Crystal & Symmetry & Functional & Result \\
\hline
C16H17ClO2Sn & Cc & r2SCAN+rVV10 shifted to the HSE06 gap & static refractive index n(0) 1.72; high-frequency relative permittivity 2.98; index of refraction at 589 nm 1.76; Δn(λ → ∞) 0.047; birefringence at 589 nm 0.053; Abbe number (ν$_{d}$) 29 \\
Cs$_{2}$GeTeS$_{2}$ & C2/m & r2SCAN+rVV10 shifted to the HSE06 gap & static refractive index n(0) 2.08; high-frequency relative permittivity 4.33; index of refraction at 589 nm 2.20; Δn(λ → ∞) 0.260; birefringence at 589 nm 0.362; lowest photon energy with direct absorption coefficient α$_{dir}$ ≥ 1 μm⁻¹ 2.86 eV \\